At the PBE+U level, RbFe₄SbO₇ (P6₃mc) shows a unit cell volume (26 atoms) of 359.3 Å³ and a volume per atom of 13.82 Å³.